Calculated properties

Zn$_{2}$SiO$_{4}$-III (Pnma) / HSE06 hybrid DFT / calculated band gap: 4.66 eV [expt.: Zn2SiO4 (willemite, R-3): band gap 5.4 eV]
In2 N4 Sn1 Zn1 (Pm) / HSEsol / calculated band gap: 0.52 eV